First-principles data

cubic perovskite AlNdO3 | DFT-r2SCAN | band center of the strongest IR absorption: 437 cm-1 | infrared intensity IIR of the strongest IR-active phonon: 2086 km/mol | total integrated IR intensity: 4567 km/mol | highest infrared-active longitudinal optical mode frequency: 786 cm-1
SnRb2As2 (#72) | r2SCAN+rVV10 and r2SCAN | band center of the strongest IR absorption: 184 cm-1 | infrared intensity IIR of the strongest IR-active phonon: 428 km/mol | total integrated IR intensity: 712 km/mol | highest infrared-active longitudinal optical mode frequency: 234 cm-1
ZnY2O4 (#12) | DFT-r2SCAN | band center of the strongest IR absorption: 340 cm-1 | infrared intensity IIR of the strongest IR-active phonon: 781 km/mol | total integrated IR intensity: 4947 km/mol | highest infrared-active longitudinal optical mode frequency: 753 cm-1
rhombohedral In2ZnS4 (#160) | r2SCAN+rVV10 and r2SCAN | band center of the strongest IR absorption: 234 cm-1 | infrared intensity IIR of the strongest IR-active phonon: 633 km/mol | total integrated IR intensity: 2319 km/mol | highest infrared-active longitudinal optical mode frequency: 384 cm-1
Mo2WTe2Se4 (#156) | r2SCAN+rVV10 and r2SCAN | band center of the strongest IR absorption: 242 cm-1 | infrared intensity IIR of the strongest IR-active phonon: 306 km/mol | total integrated IR intensity: 415 km/mol | highest infrared-active longitudinal optical mode frequency: 347 cm-1
SnGa2GeS6 (#43) | r2SCAN+rVV10 and r2SCAN | band center of the strongest IR absorption: 369 cm-1 | infrared intensity IIR of the strongest IR-active phonon: 484 km/mol | total integrated IR intensity: 3572 km/mol | highest infrared-active longitudinal optical mode frequency: 423 cm-1
BaP (#189) | r2SCAN+rVV10 and r2SCAN | band center of the strongest IR absorption: 184 cm-1 | infrared intensity IIR of the strongest IR-active phonon: 273 km/mol | total integrated IR intensity: 633 km/mol | highest infrared-active longitudinal optical mode frequency: 243 cm-1
V3SnO8 (#8) | r2SCAN+U and HSE06 | band center of the strongest IR absorption: 454 cm-1 | infrared intensity IIR of the strongest IR-active phonon: 3358 km/mol | total integrated IR intensity: 14362 km/mol | highest infrared-active longitudinal optical mode frequency: 1025 cm-1
BaCuAsS4 (I-4) | r2SCAN+rVV10 and r2SCAN | band center of the strongest IR absorption: 287 cm-1 | infrared intensity IIR of the strongest IR-active phonon: 754 km/mol | total integrated IR intensity: 1491 km/mol | highest infrared-active longitudinal optical mode frequency: 389 cm-1
La3WO6(BO3) (P63) | DFT-r2SCAN | band center of the strongest IR absorption: 1285 cm-1 | infrared intensity IIR of the strongest IR-active phonon: 2476 km/mol | total integrated IR intensity: 13905 km/mol | highest infrared-active longitudinal optical mode frequency: 1321 cm-1
Ca3MnN3 (Cmcm) | r2SCAN and HSE06 | band center of the strongest IR absorption: 713 cm-1 | infrared intensity IIR of the strongest IR-active phonon: 1495 km/mol | total integrated IR intensity: 6626 km/mol | highest infrared-active longitudinal optical mode frequency: 810 cm-1
AlGa3P4 (#121) | DFT-r2SCAN | band center of the strongest IR absorption: 429 cm-1 | infrared intensity IIR of the strongest IR-active phonon: 980 km/mol | total integrated IR intensity: 2906 km/mol | highest infrared-active longitudinal optical mode frequency: 463 cm-1